Simulation summary

La2Pb2S3OCl2 [No. 6] by PBEsol => lowest optical phonon at the zone centre (negative if imaginary) 29.20 cm⁻¹, mean electronic relative permittivity 5.191, long-wavelength refractive index (mean over directions) 2.278
Hf3Te2(001) [I4/mmm] on zinc telluride (110) [F-43m] by r2SCAN+rVV10 (remark: this method failed a lab check: work of separation) => work of separation 0.24 J/m²
amorphous Ge38As21Se41 by r2SCAN+rVV10 (remark: a learned potential made the glass) => mean Born charge (As) -0.05 e, mean Born charge (Ge) 1.98 e, mean Born charge (Se) -1.80 e
olivine-type Mg2GeSe4, F at the Se position (FSe), 8d: 0.17, 0.52, 0.25 by r2SCAN with HSE06 band edges => zero phonon line (hole capture at charge 0) 1.32 eV, relaxation energy (hole capture at charge 0) 0.89 eV, mean phonon energy (hole capture at charge 0) 18 meV, lower bound on the Huang Rhys factor (hole capture at charge 0) 50.2, classical barrier to nonradiative capture (hole capture at charge 0) 0.05 eV
spinel magnesium scandium selenide [No. 227] by r2SCAN => mean longitudinal polar phonon 36 meV
Ba2PN3 [No. 2] by HSE06 => calculated band gap 2.9 eV
Rb2K2Sb2O5 [No. 8] by HSE06 => calculated band gap 4.1 eV
La6Ir3In [No. 11] by r2SCAN => mean Bader charge (La) 1.27 e, mean Bader charge (Ir) -2.03 e, mean Bader charge (In) -1.51 e
RbOsSbO6 [No. 74] by r2SCAN => net magnetic moment 0.0 μB per atom
Cd2TeSe [No. 115], vanadium at the Cd position, optimal growth conditions for forming the defect by r2SCAN+rVV10 with HSE06 band edges (remark: further charges may be stable) => formation energy with Fermi level at valence band top (charge +3) 1.18 eV, formation energy with Fermi level at valence band top (charge +2) 0.55 eV, formation energy with Fermi level at valence band top (charge +1) 0.28 eV, formation energy with Fermi level at valence band top (charge 0) 1.19 eV
LaHfSb [I4/mmm] by r2SCAN+rVV10 => resistivity times mean free path along worst axis 79.4 ×10⁻¹⁶ Ω m²
Tl2Zn(SO4)2·6H2O [No. 14] by r2SCAN => elastic constant (C46) 0.4 GPa
Rb2NiAs2 [No. 63] by r2SCAN+rVV10 => shear modulus 13.3 GPa, Young's modulus 33.7 GPa, Poisson ratio 0.27, density 4.48 g/cm³, hydrostatic bulk modulus 24.3 GPa, universal anisotropy index 0.90
Mg2CdZn2S5 [No. 119] by r2SCAN (remark: signs depend on the cell's orientation) => ions' part of the Pockels coefficient (r51) 0.31 pm/V, ions' part of the Pockels coefficient (r13) 0.29 pm/V
CdInSbTe [No. 160], C at the Sb position (CSb) by DD-RSH-CAM => transition level above valence band (0/-1) 0.03 eV, transition level below conduction band (0/-1) 0.95 eV
Ba2AlSbTe5 [No. 36] by r2SCAN+rVV10 => hole mass (along a) 0.35 m_e, hole mass (along c) 0.42 m_e, hole mass (along b) 2.1 m_e